With PBEsol, we obtain for Mg3PtAu2 in P4/mmm a volume of the unit cell of 99.57 Å³ and a number of formula units Z of 1. With r²SCAN, we obtain for MnCoGe in P4/nmm a volume of the unit cell of 81.78 Å³ and a number of atoms in the cell of 6. Calculations on LaAgO in P4/nmm with PBEsol yield a volume of the unit cell of 123.3 Å³ and a number of formula units Z of 2. Calculations on Cu11Mn13O32 in R32 with r2SCAN+U yield a volume of the unit cell (hexagonal axes) of 1725 Å³ and a number of atoms in the cell of 168. Calculations on tetradymite-type Bi2Te2Se in R-3m with r2SCAN+D4 yield a volume of the unit cell (hexagonal axes) of 499.5 Å³ and a number of atoms in the cell of 15. Calculations on Ti3Ta in Pmm2 with r²SCAN yield a volume of the unit cell of 70.28 Å³ and a number of atoms in the cell of 4. With r²SCAN, we obtain for Na3CuC4 in R-3m a volume of the unit cell (hexagonal axes, 24 atoms) of 431.8 Å³ and a volume per atom of 17.99 Å³. Calculations on RbNaIn2Si2 in P4mm with BEEF-vdW yield a volume of the unit cell (6 atoms) of 180.0 Å³. With PBEsol, we obtain for Rb2KOCl in Cmcm a volume of the unit cell of 567.3 Å³ and a number of formula units Z of 4. With SCAN, we obtain for aluminum tetraoxycarbide in Cmc21 a volume of the unit cell of 442.8 Å³ and a number of atoms in the cell of 36. Calculations on Be4Te3Se in P-4m2 with r²SCAN yield a volume of the unit cell (8 atoms) of 169.8 Å³. With r2SCAN+rVV10, we obtain for RbY2AgSe4 in Cmcm a volume of the unit cell of 868.2 Å³ and a number of formula units Z of 4. Calculations on HfZrIr2Co2In2 in P-4m2 with PBEsol yield a volume of the unit cell of 127.6 Å³ and a number of formula units Z of 1. With r²SCAN, we obtain for RaEuSi4N7 in P63mc a volume of the unit cell of 325.0 Å³ and a number of atoms in the cell of 26. With r²SCAN, we obtain for NaTi2N3 in Cmcm a volume of the unit cell (24 atoms) of 292.6 Å³ and a volume per atom of 12.19 Å³. With MACE-MPA-0 (machine-learned potential), we obtain for Pt2SiGe in Pmc21 a volume of the unit cell of 127.7 Å³, a number of formula units Z of 2 and a volume per atom of 15.96 Å³.